Calculated properties

## SnSe [I41/amd]
r²SCAN results
volume of the unit cell: 438.2 Å³
number of formula units Z: 8

## Ge₄Si [I4/mmm, no. 139]
GGA-PBEsol results
unit-cell volume: 181.4 Å³
number of formula units Z: 2
volume per atom: 18.14 Å³

## Cu₁₂FeDy [Fm3̄c, no. 226]
GGA-PBE results
volume of the conventional unit cell (Z = 8): 1534 Å³

## GaIn₄PAs₄ [I4mm, no. 107]
PET-OMat-S (machine-learned potential) results
volume of the unit cell: 455.3 Å³
number of formula units Z: 2
volume per atom: 22.77 Å³

## KTaN2 [Fd-3m]
DFT-LDA results
unit cell volume: 675.6 Å³
number of formula units Z: 8
volume per atom: 21.11 Å³

## CoF₄ [I4₁md, no. 109]
r²SCAN+U results
cell volume V (Z = 4): 217.6 Å³

## MS2-LiB [P6₃/mmc, no. 194]
r²SCAN+rVV10 results
unit cell volume (Z = 4): 88.72 Å³
volume per atom: 11.09 Å³

## Ni3RuSi2 [Pmc21]
r²SCAN results
volume of the conventional unit cell: 137.2 Å³
number of formula units Z: 2

## Ra2RuH6 [P63mc]
r²SCAN+rVV10 results
unit cell volume (Z = 2): 263.9 Å³

## TiFeTe [F-43m]
GGA-PBEsol results
volume of the conventional unit cell: 195.8 Å³
number of formula units Z: 4

## HfIn₂Br₂I₄ [C2/m, no. 12]
HSE results
cell volume V: 720.7 Å³
number of formula units Z: 2
volume per atom: 40.04 Å³

## Au₂Sr₂SSeF₂ [P4mm, no. 99]
SevenNet-l3i5 (machine-learned potential) results
cell volume V: 158.6 Å³
number of formula units Z: 1